DFT results

The W 4f7/2 core level of 2H-WS2 in P63/mmc was studied in HSE06, where its binding energy relative to the valence band maximum equals 32.31 eV.